Calculated properties

When Pb3CdS4 [C2/m] is calculated with AM05 (remark: doubtful: it includes the strain energy of another functional's geometry), the energy of formation is -0.47 eV/atom.
We ran r2SCAN+rVV10 on SrYAuSe3 [P21/m] and found that its hole mass (along b) is 0.24 m_e, its hole mass (at 7° from a) is 1.6 m_e and its hole mass (at 7° from the normal to the ab plane) is 11 m_e.